{"formula": "RaAg2SiS4", "sg": "I222, orthorhombic", "case": "applied [010]–[001] shear of +3.6%", "xc": "DFT-HSE06", "computed band gap [eV]": 2.05}
{"formula": "CaAg2O4", "sg": "Pbcm, orthorhombic", "xc": "DFT-r2SCAN", "hole mass along the a-axis [mₑ]": 2.2, "hole effective mass along [001] [mₑ]": 6.0, "hole effective mass along [010] [mₑ]": 7.5}
{"formula": "Sc4TiSb5", "case": "slab model of the (001) surface, t_film ≈ 14 Å, surface ∥ parent {100}_cubic", "xc": "DFT (LDA)", "N(E) within ~0.2 eV of EF [states/eV per atom]": 0.379}
{"formula": "HRhS2", "sg": "Pmn21, orthorhombic", "case": "2D sheet, 1-layer", "xc": "HSE06+D3", "cleavage energy Ecl [J/m^2]": 0.30}